Computed values

CdSb-type zinc monoarsenide; r2SCAN; E$_{hull}$ 23 meV/atom; E$_{coh}$ 2.37 eV atom⁻¹; crystal density 6.00 g/cm^3
K3Bi2(PO4)3 in C2/c; r2SCAN; CBM effective mass 1.40 m₀
yttrium palladium copper arsenide (Y$_{2}$Pd$_{4}$CuAs$_{3}$) in P-4m2; r2SCAN; unscreened Drude plasma frequency ħω_p 3.70 eV; minimum unscreened ħω_p over polarizations 2.91 eV; lowest plasmon frequency 14.27 eV; plasmonic figure of merit −ε′/ε″ at 633 nm 0.08; percentage of solar radiation absorbed by an opaque slab 46 %; luminous transmittance T$_{lum}$ for a 10 nm thin film 34 %
Sc$_{5}$As$_{4}$Se in I4/m; r2SCAN-L; DOS within ~0.4 eV of E$_{F}$ 0.250 states/eV per atom
potassium copper cobalt fluoride (K$_{2}$Cu$_{3}$CoF$_{12}$) in P-1; r2SCAN+U; m$_{h}$* (3° from b) 0.40 m₀; hole eff. mass (14° from bc-plane normal) 7.4 m₀
MgHgTe2 in C2/c; r2SCAN+rVV10; E$_{hull}$ 56 meV/atom; E$_{coh}$ 2.43 eV atom⁻¹; crystal density 6.32 g/cm^3; ΔE$_{f}$ with SOC -0.536 eV atom⁻¹
AgAu$_{5}$ intermetallic in P-62m; r2SCAN; electronic density of states N(E$_{F}$) with SO coupling 0.29 per eV per atom
orthorhombic Na$_{3}$AgO$_{2}$(011)/tetragonal CuInS$_{2}$(101) heterostructure; r2SCAN+rVV10 with HSE06 band edges; valence band step from the substrate to the film -0.475 eV; conduction band step from the substrate to the film 0.631 eV
gold indium antimonide (Au$_{5}$In$_{2}$Sb$_{2}$) in P-1; r2SCAN; density of states at the Fermi level 0.36 per eV per atom
KHC$_{5}$O$_{4}$S$_{2}$ in P2$_{1}$/c; r2SCAN+rVV10; avg. Bader charge (K) 0.89 e; avg. Bader charge (H) 0.66 e; avg. Bader charge (C) 0.58 e; avg. Bader charge (O) -1.26 e; avg. Bader charge (S) 0.28 e
La3CrWO6S3 in P63/m, at 300 K; r2SCAN; median mean free path of heat carriers 21 nm; median phonon group velocity (heat-carrying modes) 2.6 km s⁻¹; median lifetime of heat-carrying phonons 7.9 ps
Fm-3m BaO(100) on P42/mnm SnO2(100); r2SCAN+rVV10 with HSE06 band edges; valence band step from the substrate to the film 2.75 eV; conduction band step from the substrate to the film 3.12 eV
La$_{3}$CuO$_{2}$S$_{3}$ in Pnma, based on the r2SCAN crystal structure; HSE06; calculated lowest direct bandgap 1.83 eV
scandium titanium nitride (ScTiN$_{2}$) in R-3m, (10-11) facet, terminated by N over Ti; r2SCAN; WF 5.0 eV
zirconium titanium nitride (Zr$_{3}$TiN$_{4}$) in R-3m; anisotropic Eliashberg theory in r2SCAN; T$_{c}$ (anisotropic Eliashberg, r2SCAN, any SOC correction included) 13.7 K
LiSb$_{3}$O$_{4}$Cl$_{2}$ in Amm2, biaxial ε$_{∥}$ = +1%, (100) plane; PBEsol; average volume per atom 16 Å^3/atom